glassy Si0.39Se0.31Sb0.19Te0.11 was studied in r²SCAN+rVV10 (remark: a learned potential made the glass), where its vibrational entropy at 300 K equals 4.23 k_B per atom and its E_ZPE equals 37.2 meV atom⁻¹.
Within r2SCAN, Rh6IrZn [C2/m, monoclinic] is found to have a distance to the convex hull of 22 meV atom⁻¹, a cohesive energy E_c of 5.25 eV per atom, a density of states at the Fermi level of 0.99 per eV per atom, a bare electronic specific heat coefficient γ of 18.64 mJ/(mol K²), a mass per unit volume of 13.22 g/cm3 and a formation energy E_f calculated with spin–orbit coupling (SOC) of -0.104 eV per atom.
Within r2SCAN, K2HgZn3F12 [C2/m, monoclinic] is found to have a distance to the convex hull of 47 meV atom⁻¹, a cohesive energy E_c of 3.21 eV per atom, a density of states at the Fermi level of 0.24 per eV per atom, a bare electronic specific heat coefficient γ of 10.3 mJ/(mol K²), a mass per unit volume of 4.18 g/cm3 and a formation energy E_f calculated with spin–orbit coupling (SOC) of -2.264 eV per atom.
BaHfSe3 [C2221, orthorhombic] was studied in r²SCAN+rVV10, where its distance to the convex hull equals 61 meV atom⁻¹, its cohesive energy E_c equals 5.29 eV per atom, its density of states at the Fermi level equals 0.015 per eV per atom, its bare electronic specific heat coefficient γ equals 0.15 mJ/(mol K²), its mass per unit volume equals 6.56 g/cm3 and its formation energy E_f calculated with spin–orbit coupling (SOC) equals -1.881 eV per atom.
ZrFe4Pt [F-43m, cubic] was studied in r2SCAN, where its distance to the convex hull equals 116 meV atom⁻¹, its cohesive energy E_c equals 5.29 eV per atom, its density of states at the Fermi level equals 0.93 per eV per atom, its bare electronic specific heat coefficient γ equals 13.20 mJ/(mol K²), its mass per unit volume equals 10.22 g/cm3 and its formation energy E_f calculated with spin–orbit coupling (SOC) equals -0.284 eV per atom.
KBa15Sr7GdAs16 [P1, triclinic] was studied in a learned potential, harmonic, on a structure that the potential relaxed and DFT didn't, where its upper edge divided by lower edge of the lowest-frequency gap in the phonon spectrum computed with a machine-learning force field (1 without a gap) equals 1, its ZPE (MLIP) equals 19.0 meV atom⁻¹ and its vibrational contribution to the entropy at T = 298 K (ML potential) equals 1844 J/(mol K).
Within r2SCAN, AlB5N6 [R3, rhombohedral] is found to have a lowest ω_opt(Γ) (< 0 if imaginary) of 367.4 cm⁻¹, an α_V/3 (300 K) of 2.177 ×10⁻⁶ K⁻¹, a Grüneisen γ(300 K) of 0.899, an isobaric heat capacity at 300 K of 118.26 J/(mol K) and a 298.15 K entropy of 55.12 J/(mol K).
SrAg3Se3 [R-3, rhombohedral] was studied in r²SCAN+rVV10, where its distance to the convex hull equals 100 meV atom⁻¹, its cohesive energy E_c equals 3.46 eV per atom, its density of states at the Fermi level equals 0.65 per eV per atom, its bare electronic specific heat coefficient γ equals 10.71 mJ/(mol K²) and its mass per unit volume equals 6.15 g/cm3.
Within r2SCAN, WMoIrPt [Pmmm, orthorhombic] is found to have a distance to the convex hull of 42 meV atom⁻¹, a cohesive energy E_c of 6.88 eV per atom, a density of states at the Fermi level of 0.51 per eV per atom, a bare electronic specific heat coefficient γ of 4.76 mJ/(mol K²), a mass per unit volume of 18.48 g/cm3 and a formation energy E_f calculated with spin–orbit coupling (SOC) of -0.276 eV per atom.
Within PBEsol+DMFT, the (001) surface of PdNi4Cu4 [I4/mmm] (5.3 Å film) is found to have a Sommerfeld constant of 276.66 mJ/(mol K²).
Within r2SCAN, Ta2NbW [P4/mmm, tetragonal] is found to have a distance to the convex hull of 20 meV atom⁻¹, a cohesive energy E_c of 7.62 eV per atom, a density of states at the Fermi level of 1.04 per eV per atom, a bare electronic specific heat coefficient γ of 9.84 mJ/(mol K²), a mass per unit volume of 15.27 g/cm3 and a formation energy E_f calculated with spin–orbit coupling (SOC) of -0.037 eV per atom.
CaCoZn3 [Pm-3m] was studied in PBEsol+DMFT, where its Sommerfeld constant equals 5.745 mJ/(mol K²).